IrSe2 [P42/mnm]
functional: SCAN
density of states within about 0.2 eV of the Fermi level: 1.079 states/eV per atom

B1 cadmium monoxide, -2.4% strain applied along the [001] axis
functional: WC
density of states within about 0.2 eV of the Fermi level: 0.175 states/eV per atom
mean Fermi velocity: 2.331 10⁵ m/s